Computed values

triclinic In$_2$ZnTe$_2$S$_2$ (P1, #1)
functional: r2SCAN and r2SCAN+rVV10
largest linear electro-optic coefficient: 6.73 pm/V
max. electro-optic FOM (n³r): 142 pm/V
max. EO figure of merit n³r/ε$_r$ (ε$_r$ parallel to the field): 13.2 pm/V

Pr3Si2O7Cl3 (P21)
functional: DFT-r2SCAN
largest linear electro-optic coefficient: 1.56 pm/V
max. electro-optic FOM (n³r): 10.4 pm/V
max. EO figure of merit n³r/ε$_r$ (ε$_r$ parallel to the field): 0.89 pm/V

orthorhombic Ga$_5$P$_3$Te$_2$S (Pmm2, #25)
functional: DFT-r2SCAN
largest linear electro-optic coefficient: 3.18 pm/V
max. electro-optic FOM (n³r): 87.6 pm/V
max. EO figure of merit n³r/ε$_r$ (ε$_r$ parallel to the field): 7.14 pm/V

K2HgSnSe4 (I-42m)
functional: r2SCAN and r2SCAN+rVV10
largest linear electro-optic coefficient: 2.13 pm/V
max. electro-optic FOM (n³r): 30.2 pm/V
max. EO figure of merit n³r/ε$_r$ (ε$_r$ parallel to the field): 3.10 pm/V

POF (P21)
functional: r2SCAN and r2SCAN+rVV10
largest linear electro-optic coefficient: 6.60 pm/V
max. electro-optic FOM (n³r): 31.4 pm/V
max. EO figure of merit n³r/ε$_r$ (ε$_r$ parallel to the field): 6.63 pm/V

monoclinic NaCaBe$_2$B$_2$O$_6$F (Cc, #9)
functional: DFT-r2SCAN
largest linear electro-optic coefficient: 1.14 pm/V
max. electro-optic FOM (n³r): 4.74 pm/V
max. EO figure of merit n³r/ε$_r$ (ε$_r$ parallel to the field): 0.60 pm/V

tetragonal SnHgTl$_2$Se$_4$ (I$\bar{4}$2m, #121)
functional: r2SCAN and r2SCAN+rVV10
largest linear electro-optic coefficient: 1.09 pm/V
max. electro-optic FOM (n³r): 28.5 pm/V
max. EO figure of merit n³r/ε$_r$ (ε$_r$ parallel to the field): 0.96 pm/V

rhombohedral ordered Cd$_{0.5}$Zn$_{0.5}$Se$_{0.5}$S$_{0.5}$ (R3m, #160)
functional: DFT-r2SCAN
largest linear electro-optic coefficient: 4.47 pm/V
max. electro-optic FOM (n³r): 69.3 pm/V
max. EO figure of merit n³r/ε$_r$ (ε$_r$ parallel to the field): 7.35 pm/V

orthorhombic MgLaON (Pca2$_1$, #29)
functional: DFT-r2SCAN
largest linear electro-optic coefficient: 4.56 pm/V
max. electro-optic FOM (n³r): 59.4 pm/V
max. EO figure of merit n³r/ε$_r$ (ε$_r$ parallel to the field): 2.39 pm/V

gamma-AgI
functional: r2SCAN and r2SCAN+rVV10
largest linear electro-optic coefficient: 4.88 pm/V
max. electro-optic FOM (n³r): 49.9 pm/V
max. EO figure of merit n³r/ε$_r$ (ε$_r$ parallel to the field): 7.86 pm/V
refractive index: 2.171
measured: refractive index 2.2 (miersite, at 589 nm)

orthorhombic BeZn$_2$O$_3$ (Imm2, #44)
functional: DFT-r2SCAN
largest linear electro-optic coefficient: 2.82 pm/V
max. electro-optic FOM (n³r): 20.5 pm/V
max. EO figure of merit n³r/ε$_r$ (ε$_r$ parallel to the field): 2.17 pm/V

Ca4Al6O12(SO4) (I-4)
functional: DFT-r2SCAN
largest linear electro-optic coefficient: 0.96 pm/V
max. electro-optic FOM (n³r): 3.72 pm/V
max. EO figure of merit n³r/ε$_r$ (ε$_r$ parallel to the field): 0.50 pm/V